Computed values

We ran DFT-PBEsol on monoclinic ordered CuGa2PSe0.5S1.5 in C2 and found that its volume of the conventional unit cell (24 atoms) is 465.7 Å³.

When orthorhombic As2Cs2GaNa in Ibam is calculated with DFT-PBE, the cell volume V (24 atoms) is 792.0 Å³.

When hexagonal Cl2HLa in P63/mmc is calculated with r2SCAN+rVV10, the unit cell volume (Z = 2) is 180.9 Å³.

We ran r2SCAN+rVV10 on C3H6N8Na2O4 in P-1 and found that its cell volume (Z = 2) is 472.0 Å³ and its volume per atom is 10.26 Å³.

When Sc2O3 in R3m is calculated with DFT (LDA), the cell volume V (hexagonal axes) is 175.7 Å³ and the number of atoms in the cell is 15.

When trigonal S2Se4SnZr2 in P3m1 is calculated with r2SCAN+D3(BJ), the unit-cell volume (Z = 1) is 222.6 Å³.

We ran PET-OMat-S (machine-learned potential) on tetragonal Mn2OS in P-4m2 and found that its volume of the conventional unit cell is 72.55 Å³ and its number of atoms in the cell is 4.

When orthorhombic LiO3 in Imm2 is calculated with DFT-r2SCAN, the volume of the conventional unit cell is 77.68 Å³ and the number of atoms in the cell is 8.